compound	space group	case	method	remark	result
Ti<sub>4</sub>NiHg<sub>4</sub>	I4/mmm, no. 139	-	r2SCAN	-	mass per unit volume 10.33 g cm⁻³; energy relative to competing phases 96 meV atom⁻¹; cohesive energy per atom 2.88 eV/atom; total DOS at the Fermi energy 0.70 per eV per atom
cubic antiperovskite Mg<sub>3</sub>AsN	-	-	r2SCAN	-	B/G 1.19; longitudinal speed of sound 7.48 km s⁻¹; transverse elastic wave velocity v<sub>t</sub> 4.71 km s⁻¹; mean sound speed 5.19 km s⁻¹; Debye temperature θ<sub>D</sub> 628 K; glass limit of κ<sub>lat</sub> 1.6 W/mK
HfGe<sub>2</sub>	Cmcm, no. 63	-	r2SCAN	-	magnetic moment per atom 0.00 Bohr magnetons per atom
CsYCdSe<sub>3</sub>	Cmcm, no. 63	cobalt atom occupying an yttrium lattice site (Co<sub>Y</sub>)	r²SCAN+rVV10 with HSE06 band edges	-	number of unpaired electrons in the +2 charge state 4; number of unpaired electrons in the 0 charge state 2; number of unpaired electrons in the -1 charge state 3; number of unpaired electrons in the -2 charge state 2
SrThP2S8	P42/mbc	-	r²SCAN+rVV10	-	root-mean-square displacement of sulfur along the c axis at 298 K 0.117 Å; root mean square atomic displacement (S, ⊥ c, 298 K) 0.123 Å
LiAcPu2N4	Cmcm	-	r2SCAN	-	calculated band-gap energy (incl. SOC) 0.00 eV
YI<sub>3</sub>	R-3, no. 148	(10-17)-oriented surface, terminated by I over I and Y, from the bulk band edges	r²SCAN+rVV10	-	VBM depth below vacuum 6.62 eV
Na<sub>3</sub>AsS<sub>4</sub>	P-42<sub>1</sub>c, no. 114	-	r²SCAN + spin-orbit coupling	-	valence-band spin splitting 0.00 meV; conduction-band spin splitting 0.00 meV
C16H14NPS2	Pc	-	r²SCAN+rVV10	-	E<sub>hull</sub> 213 meV atom⁻¹; cohesive energy per atom 4.99 eV/atom; mass per unit volume 1.43 g cm⁻³
δ-NbNi<sub>3</sub>	-	-	r2SCAN	-	mean onsite force constant of the niobium atoms 196 N/m; mean onsite force constant of the nickel atoms 144 N/m
FeGaGe	Fddd, no. 70	-	r2SCAN	-	Fe 3d contribution to N(E<sub>F</sub>) in states per eV per Fe atom 0.64; Ga 4s contribution to N(E<sub>F</sub>) in states per eV per Ga atom 0.032; Ga 4p contribution to N(E<sub>F</sub>) in states per eV per Ga atom 0.22; Ge 4s contribution to N(E<sub>F</sub>) in states per eV per Ge atom 0.033; Ge 4p contribution to N(E<sub>F</sub>) in states per eV per Ge atom 0.19
Nb4WReB4	P4/m	-	r2SCAN	-	magnetic moment per atom 0.00 Bohr magnetons per atom
RuIn<sub>3</sub>	-	(100)-oriented film, ~7 Å thick	r2SCAN	-	calculated energy band gap 0.00 eV
Ca<sub>3</sub>CuN<sub>2</sub>O	P4/mmm, no. 123	-	PBEsol+U	-	density of electronic states g(E) within roughly 0.2 eV on either side of the Fermi level 0.513 states/eV per atom
KAuSe<sub>2</sub>	P4/mbm, no. 127	-	r²SCAN+rVV10	-	second-order elastic constant C<sub>11</sub> 37.6 GPa; second-order elastic constant C<sub>12</sub> 16.7 GPa; second-order elastic constant C<sub>13</sub> 15.9 GPa; second-order elastic constant C<sub>33</sub> 103 GPa; second-order elastic constant C<sub>44</sub> 10.4 GPa; second-order elastic constant C<sub>66</sub> 14.2 GPa
NbC	P6<sub>3</sub>/mmc, no. 194	(10-10)-oriented surface	r2SCAN	on (10−10), O next to Nb, H to C and Nb	energy barrier for H<sub>2</sub>O dissociation from the molecularly adsorbed state (r²SCAN) 0.41 eV; energy of the H<sub>2</sub>O dissociation transition state with the r2SCAN functional -0.38 eV
Ca<sub>3</sub>Ni<sub>2</sub>O<sub>7</sub>	Cmc2<sub>1</sub>, no. 36	-	r²SCAN+U	-	V<sub>zz</sub> at the Ni nucleus -1.14 ×10²¹ V/m²; EFG asymmetry (Ni) 0.17; absolute value of eQV_zz/h at the nickel nucleus 4.48 MHz; highest ν<sub>NQR</sub>(Ni) 2.25 MHz
amorphous Ti71Nb29 oxide	-	-	r²SCAN+rVV10	a learned potential made the glass	high-frequency relative permittivity (ε<sub>∞</sub>) 5.34; static dielectric constant κ 30.9
BaSrZn<sub>2</sub>Si<sub>2</sub>	P4mm, no. 99	-	PET-OMAD-S (machine-learned potential)	-	formation enthalpy -0.37 eV/atom
Ca<sub>3</sub>Ir<sub>4</sub>Si<sub>4</sub>	I-43m, no. 217	(110)-oriented surface, terminated by Ir over Si and, on the other side, terminated by CaIr<sub>2</sub>Si<sub>2</sub> over Ir	r2SCAN	-	average surface energy of the two slab faces 1.53 J m-2; isotropic part of the mean tensile surface stress 0.8 N/m
YBi(BO<sub>3</sub>)<sub>2</sub>	R-3, no. 148	conduction-band electrons	HSE06 + spin-orbit coupling	-	max. power factor/τ (T = 300 K) 13 ×10¹⁰ W/(m K² s); max. power factor/τ (T = 600 K) 20 ×10¹⁰ W/(m K² s); max. power factor/τ (T = 900 K) 19 ×10¹⁰ W/(m K² s)
CsNd<sub>2</sub>CuSe<sub>4</sub>	Cmcm, no. 63	-	r²SCAN+rVV10 shifted to the HSE06 gap	4f levels left out	calculated energy difference ΔE (absorption onset minus band gap) 1.21 eV; photon energy at which the direct absorption coefficient reaches 10 μm⁻¹ 3.10 eV; absorption coefficient at 589 nm from direct transitions 0.98 per μm; theoretical maximum power conversion efficiency of a 0.5 μm thick solar cell from direct absorption 14.5 %
Mn<sub>2</sub>Au<sub>8</sub>Zn	C2/m, no. 12	-	r2SCAN	-	magnetic moment per atom 0.00 Bohr magnetons per atom
AlNbO4	I-4m2	+1% biaxial strain in the (001) plane	PBEsol	-	average volume per atom 11.5 Å³/atom
Cd3Mn2SeTe4	I-4m2	-	r2SCAN	not the ground state	magnetic moment per atom 1.00 Bohr magnetons per atom
ZnSbF<sub>7</sub>	Imma, no. 74	conduction-band electrons	r²SCAN + spin-orbit coupling	-	S at carrier concentration 1e+18 cm⁻³ and T = 600 K -544 μV K⁻¹; S at carrier concentration 1e+19 cm⁻³ and T = 600 K -347 μV K⁻¹; S at carrier concentration 1e+20 cm⁻³ and T = 600 K -164 μV K⁻¹; S at carrier concentration 1e+21 cm⁻³ and T = 600 K -47 μV K⁻¹
Sc<sub>3</sub>Ir<sub>2</sub>Ga<sub>3</sub>	P-62m, no. 189	-	r2SCAN	-	ε<sub>1</sub> at 633 nm -7.9; imaginary part of the relative permittivity at 633 nm 16
HfPd<sub>9</sub>Bi<sub>2</sub>	P4/mmm, no. 123	-	r2SCAN	-	ε<sub>1</sub> at 633 nm 2.6; imaginary part of the relative permittivity at 633 nm 33
Ga<sub>2</sub>AlAsSb<sub>2</sub>	I-4m2, no. 119	uniaxial [110] strain of -2%	PET-OMat-S (machine-learned potential)	-	average volume per atom 22.2 Å³/atom
BeF2	P6222	-	HSE06	-	calculated energy band gap 10.43 eV
C<sub>4</sub>H<sub>14</sub>Br<sub>2</sub>N<sub>2</sub>	P2<sub>1</sub>/c, no. 14	-	r²SCAN+rVV10	-	V<sub>zz</sub> at the N nucleus 1.55 ×10²¹ V/m²; EFG asymmetry (N) 0.23; absolute value of eQV_zz/h at the nitrogen nucleus 0.768 MHz; highest ν<sub>NQR</sub>(N) 0.619 MHz; V<sub>zz</sub> at the Br nucleus -3.44 ×10²¹ V/m²; EFG asymmetry (Br) 0.80
Ca2Al2S5	P-3m1	-	PET-MAD-S 1.6+D3(BJ) (machine-learned potential)	-	C<sub>44</sub> 19.55 GPa; VRH Poisson's ratio 0.263